crystal  space group  method  remark  result
Zr2VC  P63/mmc  PBEsol  another spin order may be lower  magnetic moment per formula unit 1.12 μB
Li4CoF7  F-43m  PBEsol  other calculations of this phase find no net moment  total magnetic moment per formula unit 4.00 Bohr magnetons
CsK2MoS4  Fmm2  r2SCAN+rVV10  -  total magnetization 0.00 μB per formula unit
Zn3AsI3  Pmm2  r2SCAN+rVV10  -  net magnetic moment 0.00 μB per formula unit
ZrCr2N3  I4/mmm  PW91  not the ground state  net moment per formula unit 5.40 μB
ScMn6Si6  P6/mmm  r²SCAN  -  net magnetic moment 0.00 μB/formula unit
HgCr2S4  Fd-3m  r2SCAN+rVV10  -  total spin moment per formula unit 6.00 μB
TcIr  P-6m2  r²SCAN  -  magnetic moment per formula unit 0.00 μB
Ni2Ir3Zn3  Cmmm  r²SCAN  the magnetic order is undecided  total spin moment 0.84 μB per formula unit
Ca3AsCl3  Pm-3m  r²SCAN  -  magnetic moment per formula unit 0.00 μB
LaOI  R-3m  r2SCAN+D4  -  total magnetic moment per formula unit 0.00 Bohr magnetons
ThBe2Ge2  I4/mmm  r²SCAN  -  net moment per formula unit 0.00 μB
FeCu2Au  R-3m  vdW-DF-cx  another spin order may be lower  net magnetic moment 2.71 μB/formula unit
Sn2AsTe  R-3m  r²SCAN  -  magnetic moment 0.00 μB per formula unit
Fe7Ge  I4/mmm  TASK  -  total spin moment 19.01 μB per formula unit
CaBiO2Cl  P21/m  r2SCAN+rVV10  -  magnetic moment per formula unit 0.00 μB
CsNb6Sb6  R-3m  r2SCAN+rVV10  -  magnetic moment 0.00 μB/formula unit
Mo2W2ReS9Te  Cm  LDA  -  magnetic moment 0.00 μB per formula unit
Sc3Fe3Si2B  P-62m  r²SCAN  -  total magnetic moment 0.00 μB per formula unit
La2Ir2Cu  Immm  r²SCAN  -  magnetic moment 0.00 μB per formula unit
SrCaHfO4  P4122  r²SCAN  -  net moment 0.00 μB/formula unit
Ni4PdAu  F-43m  r²SCAN  -  magnetic moment 2.5 μB per formula unit
Rb2Ge2O5  C2/c  r2SCAN+rVV10  -  total magnetic moment per formula unit 0.00 μB
NaReO3  P21/m  r²SCAN  -  total spin moment per formula unit 0.00 μB
Ca7SnTe8F48  R3m  r2SCAN0  -  magnetic moment 0.00 μB per formula unit
Ca2CoPt3  R-3m  r²SCAN  not the ground state  total magnetic moment 1.90 μB per formula unit
SmNi2Ge2  I4/mmm  r²SCAN  other calculations of this phase find no net moment  net magnetic moment 6.03 μB per formula unit
CsTlIn2Te4  C2/c  r2SCAN+rVV10  -  net magnetic moment 0.00 μB per formula unit
Th2RuGe2  C2/m  r²SCAN  -  total magnetic moment per formula unit 0.00 Bohr magnetons
NaLiS  P4/nmm  r²SCAN  -  net magnetic moment 0.00 μB/formula unit
Y2GaAs  Cmcm  r²SCAN  -  magnetic moment 0.00 μB/formula unit
Ca3Co3Cu5Sn4  Cc  PBE  -  magnetic moment 0.00 μB per formula unit